Calculated properties

corundum (Al2O3), F–La complex (FO–LaAl) by PBE0 (remark: the host may rearrange around F_O–La_Al(+3)) => (+3/+2) level relative to the valence band maximum 0.41 eV
wurtzite AlN (space group P63mc), O on N's site next to a vacancy of N by hybrid DFT (HSE06) => (-1/-2) level relative to the valence band maximum 5.17 eV, (-1/-2) level's depth below the conduction band minimum 0.42 eV
T-NbYO4, interstitial O (O_i) by hybrid DFT (HSE06) => (+2/0) level relative to the valence band maximum 0.90 eV, (+2/0) level's depth below the conduction band minimum 4.56 eV, (0/-2) level relative to the valence band maximum 2.63 eV, (0/-2) level's depth below the conduction band minimum 2.83 eV
CaGaO4B (space group Ccc2), O-site vacancy (VO), Wyckoff 8d, x = 0.15, y = 0.37, z = 0.73 by DD-RSH-CAM (remark: further charges may be stable) => (+2/0) level relative to the valence band maximum 5.28 eV, (+2/0) level's depth below the conduction band minimum 3.07 eV